{"formula": "VW2AlC2", "sg": "P63/mmc, no. 194", "xc": "r2SCAN meta-GGA", "net magnetic moment [μB/formula unit]": 0.00}
{"formula": "MgSeO4", "sg": "Pnma", "xc": "r2SCAN meta-GGA", "net magnetic moment [μB/formula unit]": 0.00}
{"formula": "TiFePt2", "sg": "I4/mmm, no. 139", "xc": "DFT-LDA", "net magnetic moment [μB/formula unit]": 2.36}
{"formula": "Bi8NiIn3Nb4O28", "sg": "P1", "xc": "r2SCAN meta-GGA", "remark": "the magnetic order is undecided", "net magnetic moment [μB/formula unit]": 3.00}
{"formula": "NaTl4ScO4", "sg": "I-4, no. 82", "xc": "r2SCAN meta-GGA", "net magnetic moment [μB/formula unit]": 0.00}
{"formula": "Cs2Zn10P3I13", "sg": "Cm", "xc": "r²SCAN+rVV10", "net magnetic moment [μB/formula unit]": 0.00}
{"formula": "Fe4Pt3Ag2", "sg": "C2/m", "xc": "r2SCAN meta-GGA", "remark": "another spin order may be lower", "net magnetic moment [μB/formula unit]": 13.46}
{"formula": "YRu3Be2", "sg": "P6/mmm, no. 191", "xc": "DFT-LDA", "net magnetic moment [μB/formula unit]": 0.00}
{"formula": "Gd2ZnTiO6", "sg": "P21/c, no. 14", "xc": "r2SCAN meta-GGA", "net magnetic moment [μB/formula unit]": 0.00}
{"formula": "Cd3HgMn2Te6", "sg": "P3m1, no. 156", "xc": "HSE06 hybrid DFT", "remark": "not the ground state", "net magnetic moment [μB/formula unit]": 10.00}
{"formula": "Ta3Te4Se2", "sg": "P3m1, no. 156", "xc": "r²SCAN+rVV10", "net magnetic moment [μB/formula unit]": 0.00}
{"formula": "La2Mn2Ge2N", "sg": "C2/m, no. 12", "xc": "r2SCAN meta-GGA", "net magnetic moment [μB/formula unit]": 0.00}